Bi2Pt2O7 (Fd-3m), (111) surface, ending in 3 O over O / r²SCAN / work function 5.94 eV
Ti3NiAl2N (Fd-3m), (100) surface, ending in Ti over 2 Al / r²SCAN / work function 4.13 eV
IrN₂Sr₂(001) (I4/mmm), film thickness 12.4 Å / HSEsol / work function 1.45 eV
Ag₂GeHgSTe₃(110) (Cm), top layer a half layer of Te, then Ag / r2SCAN+rVV10 / work function 5.51 eV